DFT results

Task: estimate the r2SCAN+rVV10 result for a tetragonal CuAlS2(101)/monoclinic HgCdO2(100) junction.
Answer: work of separation 1.02 J/m², shortest nearest-neighbour distance across the interface 1.77 Å and interfacial dipole energy 1.08 eV

Q: What does r2SCAN+rVV10 give for a cubic TiN(100)/cubic CsCl(110) junction (remark: this method failed a lab check: work of separation)?
A: The work of separation is 0.424 J/m².

Q: What does r2SCAN+rVV10 give for an orthorhombic Sr3GeO(010)/tetragonal CaWO4(001) junction?
A: The work of separation is 0.838 J/m², the shortest nearest-neighbour distance across the interface is 2.23 Å and the interfacial dipole energy is -0.987 eV.

Q: What does r2SCAN+rVV10 give for a cubic CdSe(110)/rhombohedral GeTe(11-20) junction?
A: The work of separation is 0.67 J/m², the shortest nearest-neighbour distance across the interface is 2.76 Å and the interfacial dipole energy is -0.05 eV.